First-principles data

formula, space group, system, method, remark, result
K2PbP4O12, I-4, at 300 K, r2SCAN meta-GGA, -, lattice thermal conductivity within one 100 nm grain (a) 0.66 W/(m K); lattice thermal conductivity within one 100 nm grain (b) 0.66 W/(m K); lattice thermal conductivity within one 100 nm grain (c) 0.58 W/(m K)
In5Bi3S3, #25, -, r2SCAN meta-GGA, doubtful, refractive index at 589 nm 3.456
NbRuPt2, #123, -, DFT-LDA, -, formation energy -0.57 eV/atom
KNp2Cl8, #2, -, r2SCAN+U, -, states at the Fermi level per eV per atom of its element (Np 6d) 0.024; states at the Fermi level per eV per atom of its element (Np 5f) 2.10; states at the Fermi level per eV per atom of its element (Cl 3p) 0.048
Na4ZnU3N8, #166, -, r2SCAN shifted to the HSE06 gap, -, refractive index at long wavelengths 2.55; electronic permittivity 6.51; refractive index at 589 nm 2.75; birefringence at long wavelengths 0.530; birefringence at 589 nm 0.659; onset of direct absorption at 1 per μm 2.62 eV
Cu2OCl2, Fddd, "N substituting for O, 1 in 6", DFT (PBEsol), -, density of states within about 0.4 eV of the Fermi level 0.638 states/eV per atom
MnSnTe2, #166, -, r2SCAN+rVV10, -, mean Bader basin volume (Mn) 14.7 Å³; mean Bader basin volume (Sn) 25.0 Å³; mean Bader basin volume (Te) 36.3 Å³
Ba3STe2, #139, -, PBEsol+D3(BJ), -, formation energy -1.88 eV/atom
Cu5NiSb2, #139, -, DFT-LDA, -, density of states within about 0.4 eV of the Fermi level 0.396 states/eV per atom
LaAgZnAl, F-43m, -, r2SCAN meta-GGA, -, nearest neighbours (Ag–Al) 3.02 Å; nearest neighbours (La–Ag) 3.02 Å; nearest neighbours (La–Zn) 3.02 Å
Cd2GeSiP4, #82, -, DFT-LDA, doubtful, mean electron effective mass 0.13 m_e
BaBPO5, #154, "K_Ba, Δμ at the growth limit of lowest defect ΔHf", r2SCAN with HSE06 band edges, further charges may be stable, formation energy with Fermi level in mid gap -1.15 eV
bixbyite In2O3, Ia-3, C on O's site next to Ge on In's site, PBE0, at or just beyond a band edge in HSE06, transition level above valence band (+3/0) 3.10 eV; transition level below conduction band (+3/0) 0.21 eV
K3Ac2BiS6, #12, -, r2SCAN+rVV10, -, "electrons per atom (filled shells, K 3p) 6.0; band centre from the valence band top (filled shells, K 3p) -12.53 eV; electrons per atom (filled shells, Bi 6s) 2.0; band centre from the valence band top (filled shells, Bi 6s) -9.11 eV; electrons per atom (filled shells, Bi 6p) 2.1; electrons per atom (filled shells, Ac 6d) 1.8"
NiTiO3, #161, absolute temperature 600 K, r2SCAN+U, -, median free path (heat carriers) 17 nm; median speed (heat carriers) 3.9 km/s; median lifetime (heat carriers) 3.7 ps
GaAl4Sb5, #44, -, r2SCAN+rVV10, -, "rms displacement at 298 K (Sb, a) 0.099 Å; rms displacement at 298 K (Sb, b) 0.098 Å; rms displacement at 298 K (Sb, c) 0.098 Å"
BaRh4Sb12, #204, -, r2SCAN+rVV10, -, plasma frequency 2.02 eV; rms Fermi velocity 2.91 ×10⁵ m/s; resistivity times mean free path 37.9 ×10⁻¹⁶ Ω m²
CH4LiN3, #14, -, r2SCAN+rVV10, -, mean phonon frequency (Li) 417 cm-1; mean phonon frequency (C) 962 cm-1; mean phonon frequency (N) 616 cm-1; mean phonon frequency (H) 1735 cm-1
KAuCdS2, P2/c, "(010) surface, 21.4 Å film", r2SCAN+rVV10, -, calculated smallest direct gap 2.553 eV
Cs3MoS3, #12, -, r2SCAN + SOC, -, r2SCAN gap with the coupling 1.12 eV
Bi2S6O21, #2, "N_O, on the 2i (0.27, 0.72, 0.44) site", r2SCAN+rVV10 with HSE06 band edges, -, transition level above valence band (+1/0) 0.75 eV; transition level below conduction band (+1/0) 5.27 eV; transition level above valence band (0/-1) 2.02 eV; transition level below conduction band (0/-1) 4.00 eV
LaRhCuSn2, #129, -, r2SCAN meta-GGA, -, field gradient Vzz (Cu) -1.03 ×10²¹ V/m²; field gradient's asymmetry (Cu) 0.00; quadrupole coupling size (Cu) 5.48 MHz; highest NQR line (Cu) 2.74 MHz
Tl3DyAc2Te6, #12, -, HSE06 hybrid DFT, 4f levels left out, calculated least direct gap 2.01 eV; calculated band gap with spin-orbit coupling 1.34 eV; calculated least direct gap with spin-orbit coupling 1.80 eV
Ti2VNi9, #123, -, r2SCAN + SOC, -, magnetic anisotropy constant -0.021 MJ/m³; magnetic anisotropy energy -0.018 meV per magnetic atom; spin magnetisation 0.11 T